[r2SCAN+U] RuScFeO5 [P2_1/c]: volume of the conventional unit cell (Z = 4) = 355.2 Å³
[r2SCAN meta-GGA] Si3AsP2Cl3 [P31m]: volume of the conventional unit cell (9 atoms) = 219.8 Å³
[r2SCAN meta-GGA] Co5Ta [Cmmm]: volume of the conventional unit cell (Z = 2) = 139.8 Å³
[r2SCAN meta-GGA] SnGe3O8 [C2/m]: volume of the conventional unit cell = 239.1 Å³, number of formula units Z = 2
[MS2] InCo [Pm-3m]: volume of the conventional unit cell (Z = 1) = 29.88 Å³, volume per atom = 14.94 Å³
[r2SCAN meta-GGA] RhGe [P21/c]: volume of the conventional unit cell (8 atoms) = 116.6 Å³
[r2SCAN+rVV10] VMoS2Te2 [P-6m2]: volume of the conventional unit cell = 129.0 Å³, number of atoms in the cell = 6
[PET-OMAD-S+D3(BJ) (machine-learned potential)] TiZrSeS5 [Pm]: volume of the conventional unit cell = 147.0 Å³, number of formula units Z = 1
[PBE+D3(BJ)] ZnMg7O8 [P2/m]: volume of the conventional unit cell = 152.3 Å³, number of formula units Z = 1
[DFT (PBEsol)] CuZr [R-3m]: volume of the conventional unit cell (hexagonal axes, 6 atoms) = 104.5 Å³, volume per atom = 17.42 Å³
[MACE-MPA-0 (machine-learned potential)] quartz-type boron phosphate [P3_121]: volume of the conventional unit cell = 180.8 Å³, number of formula units Z = 3, volume per atom = 10.04 Å³
[RPBE] α-lithium nitride: volume of the conventional unit cell (Z = 1) = 45.96 Å³
[DFT (PBEsol)] CuFe2Zr2 [C2/c]: volume of the conventional unit cell = 300.6 Å³, number of formula units Z = 4
[r2SCAN+U] ilmenite-type magnesium metagermanate [R-3]: volume of the conventional unit cell (hexagonal axes, Z = 6) = 291.0 Å³
[DFT (PBE)] lead iodide (PbI2) [P-3m1]: volume of the conventional unit cell = 148.4 Å³, number of formula units Z = 1
[MACE-MPA-0 (machine-learned potential)] PbZr2B [R-3m]: volume of the conventional unit cell (hexagonal axes, 12 atoms) = 241.2 Å³